Calculated properties

GGA-PBE predicts that delta′-NbN (P6₃/mmc, hexagonal) has a unit cell volume of 42.85 Å³ and a number of atoms in the cell of 4.
r²SCAN gives Mg6GaAl (P4/mmm) a unit cell volume of 163.0 Å³, a number of formula units Z of 1 and a volume per atom of 20.37 Å³.
r²SCAN+rVV10 gives LN-type SnZnO₃ a volume of the unit cell (hexagonal axes) of 334.5 Å³, a number of formula units Z of 6 and a volume per atom of 11.15 Å³.
r²SCAN+U predicts that CrAl₁₈Y₉Ca₃SiO₄₈ (P1, triclinic) has a unit cell volume (Z = 1) of 866.4 Å³ and a volume per atom of 10.83 Å³.
r²SCAN gives Cu₂SiSe₃ (Cc, monoclinic) a volume of the conventional unit cell (24 atoms) of 496.3 Å³.
r²SCAN+rVV10 gives AgSbTe3 (C2/m) a unit-cell volume (20 atoms) of 575.8 Å³ and a volume per atom of 28.79 Å³.
DFT-LDA predicts that Al₄AsN₃ (P4̄3m, cubic) has a unit-cell volume of 101.9 Å³, a number of formula units Z of 1 and a volume per atom of 12.74 Å³.
PET-MAD-S 1.6 (machine-learned potential) predicts that Y4BiTe3 (Cmmm) has a conventional cell volume (Z = 2) of 477.2 Å³.
HSE gives ScKSe₂ (R3̄m, rhombohedral) a cell volume V (hexagonal axes, 12 atoms) of 313.9 Å³ and a volume per atom of 26.16 Å³.
DFT-LDA gives GaV₂C MAX phase a cell volume of 90.60 Å³ and a number of formula units Z of 2.
r²SCAN+rVV10 predicts that GaLiSb₂ (Pca2₁, orthorhombic) has a volume of the unit cell (Z = 4) of 402.4 Å³.
r²SCAN predicts that MgPr₂Ge₃ (Pnma, orthorhombic) has a volume of the conventional unit cell (Z = 4) of 584.9 Å³.
PET-OMat-S (machine-learned potential) predicts that Ti₂ZrN₃ (Immm, orthorhombic) has a unit-cell volume (Z = 2) of 126.6 Å³.
PET-OMat-S (machine-learned potential) gives WLiRbO₄ (I4̄, tetragonal) a volume of the unit cell (14 atoms) of 279.3 Å³.
HSE gives CuRu₂ (I4/mmm, tetragonal) a unit cell volume (Z = 2) of 77.82 Å³.
r²SCAN+rVV10 predicts that BiKTeS (F4̄3m, cubic) has a volume of the unit cell (Z = 16) of 1975 Å³.